DFT results

crystal, space group, theory, enthalpy of formation [eV atom⁻¹]
Nb3Te2, I4/mmm, r²SCAN+rVV10, -0.42